Computed values

| Formula | Symmetry | Method | Largest altermagnetic splitting [eV] | Mean altermagnetic splitting [eV] | Lead of the best altermagnetic order over the best other [meV per magnetic atom] |
|---|---|---|---|---|---|
| MnFe3F12 | No. 15 | r2SCAN+U | 0.02 | 0.006 | 7.8 |
| Fe12V5O26(PO4) | No. 5 | r2SCAN+U | 0.16 | 0.033 | 10.7 |
| SrFeVO5 | C2/c | r2SCAN+U | 0.16 | 0.033 | 1.5 |